Computed values

crystal	symmetry	case	method	remark	result
KSmF4	Pnma	-	r2SCAN meta-GGA	-	vibrational entropy (50 K) 10.2 J/(mol K); vibrational entropy (100 K) 41.4 J/(mol K); vibrational entropy (200 K) 106.8 J/(mol K); vibrational entropy (298 K) 156.6 J/(mol K); vibrational entropy (600 K) 255.0 J/(mol K); vibrational entropy (1000 K) 330.0 J/(mol K)
BaRu2Si2	I4/mmm	-	r2SCAN meta-GGA	-	energy above hull 33 meV/atom; cohesive energy 5.48 eV/atom; states at Fermi level 0.33 per eV per atom; unenhanced Sommerfeld coefficient 3.85 mJ/(mol K²); density 6.35 g/cm³
Sc3TiSn2C2	P3m1	-	r2SCAN meta-GGA	-	energy above hull 36 meV/atom; cohesive energy 5.59 eV/atom; states at Fermi level 0.40 per eV per atom; unenhanced Sommerfeld coefficient 7.44 mJ/(mol K²); density 5.34 g/cm³; formation energy with spin-orbit coupling -0.780 eV/atom
HfTi2Te6	P-31m	atomically thin sheet, 1 layer thick	PBEsol+DMFT	-	electronic heat capacity coefficient γ 12.762 mJ/(mol K²)
RhGe13Si17P	Pm	-	r2SCAN meta-GGA	-	energy above hull 59 meV/atom; cohesive energy 4.34 eV/atom; states at Fermi level 0.05 per eV per atom; unenhanced Sommerfeld coefficient 3.5 mJ/(mol K²); density 3.86 g/cm³
Mn4Cu3Al	Immm	-	PBEsol+DMFT	-	electronic heat capacity coefficient γ 31.200 mJ/(mol K²)
Hf2Zr13	P-1	-	r2SCAN meta-GGA	-	energy above hull 37 meV/atom; cohesive energy 5.76 eV/atom; states at Fermi level 0.83 per eV per atom; unenhanced Sommerfeld coefficient 29.4 mJ/(mol K²); density 7.37 g/cm³; formation energy with spin-orbit coupling 0.024 eV/atom
Sr6Sn2Ge	P-62m	-	r2SCAN meta-GGA	-	energy above hull 39 meV/atom; cohesive energy 3.03 eV/atom; states at Fermi level 0.015 per eV per atom; unenhanced Sommerfeld coefficient 0.27 mJ/(mol K²); density 4.18 g/cm³; formation energy with spin-orbit coupling -0.681 eV/atom
Ti4C3Bi	R-3m	-	PBEsol+DMFT	-	electronic heat capacity coefficient γ 19.216 mJ/(mol K²)
LaPdAl	P-6m2	-	PBEsol+DMFT	-	electronic heat capacity coefficient γ 5.319 mJ/(mol K²)
amorphous Zr81Co19	-	-	r2SCAN meta-GGA	a learned potential made the glass	vibrational entropy at 300 K 4.67 k_B per atom; zero-point energy 25.0 meV/atom
TaMo	Fd-3m	-	r2SCAN meta-GGA	-	lowest optical phonon at the zone centre (negative if imaginary) 177.5 cm⁻¹; mean linear thermal expansion coefficient at 300 K 5.743 10⁻⁶/K; mean Grüneisen parameter at 300 K 1.713; heat capacity at constant pressure at 300 K 48.56 J/(mol K); entropy at 298.15 K 65.36 J/(mol K)
amorphous Sb0.4Te0.35Ge0.25	-	-	r2SCAN+rVV10	a learned potential made the glass	vibrational entropy at 300 K 5.60 k_B per atom; zero-point energy 20.1 meV/atom
Mg6Ga2N	Fm-3m	-	r2SCAN meta-GGA	-	energy above hull 56 meV/atom; cohesive energy 2.61 eV/atom; states at Fermi level 0.39 per eV per atom; unenhanced Sommerfeld coefficient 8.28 mJ/(mol K²); density 3.15 g/cm³
HfTaV2C4	C2/m	[100] axis strained uniaxially by +3%	PBEsol+DMFT	-	electronic heat capacity coefficient γ 9.288 mJ/(mol K²)
NbFeAl2	P4/mmm	-	r2SCAN meta-GGA	-	energy above hull 103 meV/atom; cohesive energy 4.85 eV/atom; states at Fermi level 0.48 per eV per atom; unenhanced Sommerfeld coefficient 4.48 mJ/(mol K²); density 5.91 g/cm³